Computed values

BaCu2Ga (R-3m) by AM05 → E_f -0.18 eV/atom
Na2Zn2C12O12·2H2O (P21/c) by r2SCAN → E_f -1.04 eV/atom
C10H32CuN2O14P4 (P-1) by r²SCAN+rVV10 → DOS effective mass md* of the conduction band 15 m0, 300 K effective density of conduction-band states NC 1.4e+21 cm⁻³, E(next same-spin CB) − E(lowest CB) 3.45 eV, separation between the spin-up and spin-down conduction band minima 3.45 eV, effective hole mass for density of states calculations 10 m0, NV (300 K) 8.3e+20 cm⁻³
C10H14Cd2Cl4CuN4O8 (P-1) by r²SCAN+rVV10 → shear modulus 8.1 GPa, Young's modulus E 21.6 GPa, Poisson's coefficient ν 0.33, volumetric mass density 2.43 g/cc, B 17.8 GPa, universal anisotropy index (5G_V/GR + KV/KR − 6) 5.4
monoclinic NiSn(PO4)2 (P2_1/m), at 300 K by r²SCAN+U → lattice component of thermal conductivity (κl) 7.4 W m-1 K-1, kL (no isotope scattering) 7.4 W m-1 K-1, κph with boundary scattering for 100 nm grains 4.4 W m-1 K-1, lattice contribution to the thermal diffusivity 3.2 mm²/s, volumetric specific heat at constant volume 2.33 MJ/(m³ K), Cv-weighted anharmonic phonon linewidth as % of frequency 1.4
Ac3Cu4Si4 (Immm) by r2SCAN → E_f -0.56 eV/atom
orthorhombic ordered In0.5Ga0.5Sb2 (F222) by r²SCAN+rVV10 → volume 31.2 Å3/atom
Y5S7 (C2/m) by r2SCAN → volume 22.9 Å3/atom
tetragonal Ca6HfSe7S (I4mm) by AK13 → average high-frequency dielectric constant 4.586, n_avg (long-wavelength limit, mean over directions) 2.141, refractive index difference ne − no -0.002
VSiW (I4mm) by optB86b-vdW → E_f -0.20 eV/atom
tetragonal KLiAgAsS4 (I-4) by r²SCAN+rVV10 → volume 22.5 Å3/atom
Mg5Zn4Ga (P4/mmm) by r2SCAN → Mg–Zn nearest-neighbor distance 2.82 angstrom, Mg–Ga nearest-neighbor distance 2.89 angstrom
tetragonal Co3RuIr4 (P4/mmm) by r2SCAN → mean ε2 over 800–2500 nm (interband only, no Drude term) 91
kermesite (antimony oxysulfide) (P-1) by r²SCAN+rVV10 → avg. Bader charge (Sb) 1.52 e, avg. Bader charge (O) -1.28 e, avg. Bader charge (S) -0.87 e
LiEu2(CN2)I3 (Fd-3m) by r2SCAN → principal EFG component Vzz at the Li site 0.006 ×10²¹ V/m², Li quadrupolar asymmetry parameter ηQ 0.00, magnitude of the Li quadrupole coupling constant 0.0056 MHz, Li NQR frequency ν_NQR (highest line) 0.0028 MHz, principal EFG component Vzz at the Eu site -6.38 ×10²¹ V/m², Eu quadrupolar asymmetry parameter ηQ 0.00
monoclinic C12H10MnN4O10 (C2/c) by r²SCAN+rVV10 → magnetic transition temperature (MFA) 1.7 K, θCW -1.7 K, bandwidth of spin-wave excitations 0.18 meV, max. magnon speed 0.18 km s⁻¹